First-principles data

When orthorhombic AgSe2O5 [Pbcn] is calculated with HSE06, the computed VBM–CBM gap is 1.55 eV.
When orthorhombic CaNi5Zn7 intermetallic [Imm2] is calculated with r2SCAN, the computed VBM–CBM gap is 0.00 eV.
We ran r2SCAN+rVV10 on orthorhombic Hg2I3Cl [Pmm2] and found that its hole effective mass along [100] is 0.37 m0, its hole effective mass along [001] is 2.5 m0 and its hole effective mass along the b axis is 4.5 m0.
When a random alloy of In0.104Ga0.896Se [P-6m2] is calculated with HSE06, the computed Eg (with SOC) is 1.73 eV and the computed Eg bowing factor is 0.29 eV.
We ran an independent-particle absorption spectrum (r2SCAN, shifted to HSE06's gap) on Ca2Hf3O8 [C2/m] (gap: HSE06, wavelength: 589, thickness: 500) and found that its computed offset of the absorption edge above Eg is 0.45 eV, its real part of the complex refractive index at 589 nm is 1.91 and its double refraction for 589 nm light is 0.089.
When tetragonal BaRhPdSi2 (barium rhodium palladium silicide) [I-4m2] is calculated with r2SCAN, the computed VBM–CBM gap is 0.00 eV.
When tetragonal AgIn2PSe2 [I-4m2] is calculated with PBEsol, the wavenumber of the lowest-lying optical phonon at the Brillouin zone centre (negative if imaginary) is 30.97 cm⁻¹, the direction-averaged lattice contribution to the thermal conductivity at room temperature is 1.956 W m-1 K-1, the in-plane (⊥ c) lattice thermal conductivity at room temperature is 2.371 W m-1 K-1 and the isotropic average of the lattice thermal conductivity tensor at room temperature in the absence of isotopic disorder is 1.964 W m-1 K-1.
We ran HSE06 on C24H21F2NO3 [P1] and found that its computed Eg^dir is 4.50 eV and its computed Eg (with SOC) is 4.50 eV.